Simulation summary

holmium orthotantalate (HoTaO₄) (space group C2/c), point defect Zr_Ho, at the allowed chemical potentials that minimize its formation energy by r2SCAN with HSE06 band edges → formation energy at the VBM for charge state +1 -4.04 eV, formation energy at the VBM for charge state -1 6.21 eV
CdGaSbSe (space group R3m), point defect V_Se, at the allowed chemical potentials that minimize its formation energy by r2SCAN+rVV10 with HSE06 band edges → formation energy at the VBM for charge state +2 1.47 eV, formation energy at the VBM for charge state +1 1.81 eV, formation energy at the VBM for charge state 0 1.38 eV, formation energy at the VBM for charge state -1 2.32 eV, formation energy at the VBM for charge state -2 3.28 eV
AlSiO₃ (space group P3̄1m), point defect C_O, at the allowed chemical potentials that minimize its formation energy by r2SCAN with HSE06 band edges → formation energy at the VBM for charge state +2 3.20 eV, formation energy at the VBM for charge state +1 3.76 eV, formation energy at the VBM for charge state 0 5.39 eV, formation energy at the VBM for charge state -1 7.83 eV, formation energy at the VBM for charge state -2 12.74 eV
W₃Se₄S₂ (space group P6̄m2), point defect N_Se, 2g (0, 0, 0.4), in the defect's most favourable growth limit by r2SCAN+rVV10 with HSE06 band edges (remark: further charges may be stable; The perfect crystal gains by a distortion that a defect or a carrier set off in another calculation, so it is probably unstable at 0 K, and these numbers are for the undistorted form) → formation energy at the VBM for charge state 0 1.32 eV, formation energy at the VBM for charge state -1 2.03 eV
orthorhombic diantimony trisulfide, point defect Te_Sb, 4c site at fractional coordinates (0.03, 0.25, 0.17), growth optimized for forming this defect by r2SCAN+rVV10 with HSE06 band edges → formation energy at the VBM for charge state +1 -0.51 eV, formation energy at the VBM for charge state 0 0.67 eV, formation energy at the VBM for charge state -1 1.56 eV
marcasite FeTe2 (space group Pnnm), interstitial H, in the growth that favours it most by r2SCAN with HSE06 band edges → formation energy at the VBM for charge state +1 1.25 eV, formation energy at the VBM for charge state -1 2.88 eV
K₂LiAlH₆ (space group R3̄m), point defect Kᵢ, atomic chemical potentials pinned by the products of host decomposition by r2SCAN with HSE06 band edges → formation energy at the VBM for charge state +1 0.48 eV, formation energy at the VBM for charge state 0 4.07 eV
Cu₂HgSnTe₄ (space group I4̄2m), point defect V_Te, at the allowed chemical potentials that minimize its formation energy by r2SCAN+rVV10 with HSE06 band edges (remark: further charges may be stable) → formation energy at the VBM for charge state 0 1.33 eV